DFT results

* SnHf2SiO8 [Immm, orthorhombic]: DFT (LDA) hole conductivity effective mass (directional harmonic mean) 1.543 m₀
* PdBe4Al [F-43m], spin-orbit: if heavy: DFT-r2SCAN r2SCAN resistivity of a square wire of width 8 nm at room temperature, including any spin-orbit correction 25.8 uOhm cm